Q: What does PBEsol give for potassium yttrium selenide (KYSe2) (No. 12) (remark: doubtful: it relaxed to a cell whose proportions differ from the given one's by over 8%)?
A: The ε(0) is 13.

Task: estimate the r2SCAN result for vanadium iron arsenide (VFeAs2) (No. 31).
Answer: V 3d orbital occupancy per atom 4.0, V 3d-band center vs. EF (occupied states) -2.06 eV, Fe 3d orbital occupancy per atom 6.8, Fe 3d-band center vs. EF (occupied states) -2.49 eV, As 4s orbital occupancy per atom 1.6 and As 4s-band center vs. EF (occupied states) -11.80 eV

Task: estimate the HSE06 result for silver nickel chromium fluoride (AgNiCrF6) (No. 163).
Answer: calculated band gap 4.7 eV

Task: estimate the r2SCAN result for Sc2Nb2AlC2Cl (No. 187).
Answer: elongation of the Wulff shape 1, flatness of the equilibrium crystal shape 3.29, largest {hkl} Wulff area fraction 64 %, weighted surface energy of the Wulff shape 0.96 J/m², E_f of a 5 nm nanoparticle -0.835 eV atom⁻¹ and Wulff shape sphericity Ψ 0.71

Q: What does r²SCAN+rVV10 give for Mg3TeSe2 (010) (No. 9) (outermost layer MgTeSe, subsurface Mg)?
A: The isotropic surface stress f (tensile positive) is 0.3 N/m.

Q: What does r²SCAN+U give for cerium promethium chloride (CePmCl5) (No. 11)?
A: The chlorine 3p band centre (filled states only, valence band top at zero) is -5.07 eV.

Q: What does r2SCAN give for intermetallic Ta3Mo5 (No. 10)?
A: The ΔHf is -0.2 eV atom⁻¹.

Q: What does r²SCAN+rVV10 give for B2 ErMg(111) on hexagonal AcBr3(10-10)?
A: The shortest interatomic distance across the interface is 2.83 angstrom and the potential step due to the interface dipole is -0.34 eV.

Task: estimate the r²SCAN+rVV10 with HSE06 band edges result for a substitutional C impurity at the Sb site (C_Sb) in indium gallium antimonide (InGa2Sb3) (No. 9) (Wyck. 4a, frac. coords. 0.37 0.41 0.11, most defect-favoring growth limit).
Answer: ΔEf(q = 0) with the Fermi energy at the VBM 2.41 eV and ΔEf(q = -1) with the Fermi energy at the VBM 2.42 eV

Q: What does r2SCAN give for barium tin niobium oxide (Ba3SnNb2O9) (No. 164)?
A: The volume per atom is 15 Å^3/atom.

Q: What does r²SCAN+rVV10 and r²SCAN give for copper aluminum telluride (CuAl5Te8) (No. 5)?
A: The C11 is 73.5 GPa, the C12 is 29.1 GPa, the C13 is 11.1 GPa, the C22 is 57.0 GPa, the C23 is 28.7 GPa and the C33 is 73.2 GPa.

Task: estimate the r²SCAN+rVV10 result for sodium indium tin selenide (NaInSnSe4) (No. 82).
Answer: volume per atom 31 Å^3/atom

Task: estimate the r²SCAN+rVV10 with HSE06 band edges result for a H-site vacancy (V_H) in C6H5K2NaO7 (No. 2) (chemical potentials from equilibrium with the compound's decomposition products, position 2i, (x, y, z) = (0.28, 0.7, 0.89)) (remark: further charges may be stable).
Answer: ΔEf(q = +1) with the Fermi energy at the VBM -1.08 eV, ΔEf(q = 0) with the Fermi energy at the VBM 1.57 eV and ΔEf(q = -1) with the Fermi energy at the VBM 4.99 eV

Q: What does HSE06 give for a substitutional Si impurity at the Ge site next to a substitutional Si impurity at the Ge site (Si_Ge–Si_Ge) in tetragonal GeO2?
A: The total magnetisation (charge state 0) is 0 Bohr magnetons.

Q: What does r2SCAN give for ordered Hf0.25Zr0.75TiMnRu (No. 215) (remark: doubtful)?
A: The calculated band gap is 0.0 eV.

Q: What does PET-MAD-S 1.6 (machine-learned potential) give for hafnium zirconium titanium nitride (HfZrTiN3) (No. 11)?
A: The ΔHf is -1.9 eV atom⁻¹.

Q: What does r²SCAN+rVV10 with HSE06 band edges give for a substitutional Ba impurity at the Cs site (Ba_Cs) in CsNiCl3-type CsCdBr3?
A: The ZPL for capture of a valence-band hole (initial charge state 0) is 3.21 eV, the Franck–Condon shift for hole capture at charge 0 is 1.43 eV, the avg. phonon energy (h⁺ capture at q = 0) is 12 meV, the lower bound on the electron–phonon coupling strength (Huang–Rhys S) for hole capture at defect charge 0 is 117.0, the ΔEb (classical, nonradiative hole capture, q = 0) is 0.55 eV and the vertical emission energy for radiative hole capture by the 0 state is 1.78 eV.

Q: What does r2SCAN give for rubidium potassium gold oxide (Rb2K6Au2O) (No. 162)?
A: The principal component of the electric field gradient at the rubidium site is 0.63 ×10²¹ V/m², the asymmetry parameter of the electric field gradient at Rb is 0.00, the magnitude of e²qQ/h at the Rb site is 2.03 MHz, the frequency of the uppermost Rb NQR line is 1.02 MHz, the principal component of the electric field gradient at the potassium site is -3.33 ×10²¹ V/m² and the asymmetry parameter of the electric field gradient at K is 0.08.

Task: estimate the HSE06 result for interstitial H in amorphous Si2N2O (remark: this method failed its lab check in oxides; a learned potential made the glass).
Answer: σ of ε(0/-1) − E_VBM over sites 0.89 eV and σ of ε(+1/-1) − E_VBM over sites 0.58 eV

Q: What does r²SCAN+rVV10 give for silver mercury indium selenide (AgHg2InSe4) (No. 121)?
A: The volume per atom is 28 Å^3/atom.

Task: estimate the r²SCAN+rVV10 result for SCl2 (P212121).
Answer: C11 15.6 GPa, C12 6.3 GPa, C13 9.0 GPa, C22 23.4 GPa, C23 6.8 GPa and C33 22.2 GPa

Q: What does r²SCAN with HSE06 band edges give for a substitutional K impurity at the Ge site (K_Ge) in zinc-blende Ge0.5Si0.5 (No. 216) (under the most favorable growth conditions for the defect)?
A: The ΔEf(q = +1) with the Fermi energy at the VBM is 4.97 eV, the ΔEf(q = 0) with the Fermi energy at the VBM is 5.14 eV, the ΔEf(q = -1) with the Fermi energy at the VBM is 5.77 eV, the ΔEf(q = -2) with the Fermi energy at the VBM is 6.78 eV and the ΔEf(q = -3) with the Fermi energy at the VBM is 8.02 eV.

Q: What does r2SCAN give for KSbP2S6 (P21)?
A: The E_hull is 0.0 meV atom⁻¹, the cohesion energy is 3.37 eV atom⁻¹, the volumetric mass density is 2.69 g/cm3 and the E_form (SOC) is -0.578 eV atom⁻¹.

Task: estimate the r2SCAN result for lanthanum magnesium rhodium antimonide (La2MgRh4Sb3) (No. 115).
Answer: reflectance dip wavelength 570 nm and R at the reflectance dip 46 %